Q: What does PET-MAD-S 1.6 (machine-learned potential) give for monoclinic YInGa4Al2N8 [Pm]?
A: The cell volume V is 198.3 Å³ and the number of formula units Z is 1.

Q: What does r2SCAN+rVV10 give for TlBF4 [I41/amd]?
A: The cell volume V (24 atoms) is 349.0 Å³ and the volume per atom is 14.54 Å³.

Task: estimate the MACE-MPA-0 (machine-learned potential) result for monoclinic Mg2VO4 [C2/m].
Answer: cell volume V 166.6 Å³, number of atoms in the cell 14 and volume per atom 11.90 Å³

Q: What does LDA give for tetragonal InAl2N2As [I-4m2]?
A: The cell volume V (Z = 2) is 182.5 Å³.

Q: What does r2SCAN give for tetragonal PdPt4 [I4/m]?
A: The cell volume V is 152.0 Å³ and the number of formula units Z is 2.

Q: What does MACE-MPA-0 (machine-learned potential) give for rhombohedral Ni3AuBi8 [R-3]?
A: The cell volume V (hexagonal axes) is 907.8 Å³ and the number of atoms in the cell is 36.

Q: What does HSE06 give for half-Heusler ErNiBi?
A: The cell volume V is 260.2 Å³ and the number of atoms in the cell is 12.

Task: estimate the HSE06 result for trigonal Pd9AgAu2 [P-3m1].
Answer: cell volume V 186.5 Å³ and number of atoms in the cell 12

Q: What does r2SCAN+rVV10 give for monoclinic YIn4I7 [C2/m]?
A: The cell volume V is 967.0 Å³ and the number of atoms in the cell is 24.

Q: What does PET-OMat-S+D3(BJ) (machine-learned potential) give for rhombohedral indium monotelluride [R3m]?
A: The cell volume V (hexagonal axes, Z = 6) is 422.7 Å³ and the volume per atom is 35.23 Å³.

Q: What does PBE give for AgPO3 [R3m]?
A: The cell volume V (hexagonal axes, 15 atoms) is 241.2 Å³.

Q: What does PET-OMAD-S (machine-learned potential) give for tetragonal CaZrPt2Al [I-4m2]?
A: The cell volume V (Z = 2) is 204.7 Å³.

Q: What does PBE give for rhombohedral ordered Hg0.5Mg0.5Se [R3m]?
A: The cell volume V (hexagonal axes, 12 atoms) is 345.6 Å³.

Q: What does PET-OMAD-S (machine-learned potential) give for orthorhombic TiZr2NbSi4 [Pmmm]?
A: The cell volume V (8 atoms) is 129.3 Å³.

Q: What does EAM (force field) give for monoclinic Pt7Ag5 [C2/m]?
A: The cell volume V (Z = 2) is 364.6 Å³.

Task: estimate the PET-OMAD-S (machine-learned potential) result for trigonal TiGe [P-3m1].
Answer: cell volume V (Z = 2) 66.69 Å³ and volume per atom 16.67 Å³

Task: estimate the r2SCAN result for orthorhombic Ir5Pd [Cmmm].
Answer: cell volume V 171.6 Å³, number of atoms in the cell 12 and volume per atom 14.30 Å³

Task: estimate the MACE-MPA-0 (machine-learned potential) result for monoclinic InGaAsSb [Cm].
Answer: cell volume V 477.2 Å³ and number of formula units Z 4

Q: What does r2SCAN give for monoclinic BaY2WTe6 [Cm]?
A: The cell volume V (Z = 6) is 2255 Å³.

Q: What does PBEsol give for orthorhombic W3B4 [Immm]?
A: The cell volume V is 133.9 Å³, the number of formula units Z is 2 and the volume per atom is 9.567 Å³.

Task: estimate the PBEsol result for trigonal lithium hexafluorobismuthate [P312].
Answer: cell volume V 106.8 Å³ and number of atoms in the cell 8

Q: What does r2SCAN give for tetragonal titanium orthosilicate [I4_1/a]?
A: The cell volume V is 212.9 Å³, the number of atoms in the cell is 24 and the volume per atom is 8.873 Å³.

Q: What does SCAN give for D022 zirconium trialuminide?
A: The cell volume V (Z = 2) is 139.1 Å³.

Q: What does r2SCAN give for LiMgP [R-3m]?
A: The cell volume V (hexagonal axes) is 325.2 Å³ and the number of atoms in the cell is 18.

Task: estimate the EAM (force field) result for monoclinic W4Mo3 [C2/m].
Answer: cell volume V 222.2 Å³ and number of formula units Z 2

Q: What does GFN1-xTB (tight binding) give for orthorhombic ordered Ge0.125Si0.875 [Amm2]?
A: The cell volume V (16 atoms) is 356.2 Å³ and the volume per atom is 22.27 Å³.

Task: estimate the HSE06 result for orthorhombic MgZr2In [Cmmm].
Answer: cell volume V 174.1 Å³, number of atoms in the cell 8 and volume per atom 21.76 Å³

Q: What does AM05 give for indium nitride?
A: The cell volume V (4 atoms) is 63.23 Å³ and the volume per atom is 15.81 Å³.

Task: estimate the r2SCAN result for Hf6TlBi [Fm-3m].
Answer: cell volume V 704.6 Å³ and number of formula units Z 4

Task: estimate the r2SCAN+rVV10 result for orthorhombic Rb2AgNbSe4 [Fddd].
Answer: cell volume V 2029 Å³, number of formula units Z 8 and volume per atom 31.71 Å³

Q: What does PBEsol give for Cu2Pt [R32]?
A: The cell volume V (hexagonal axes, 18 atoms) is 232.5 Å³.

Q: What does PET-OMat-S (machine-learned potential) give for orthorhombic In2Ga2PSb3 [Amm2]?
A: The cell volume V is 490.8 Å³ and the number of formula units Z is 2.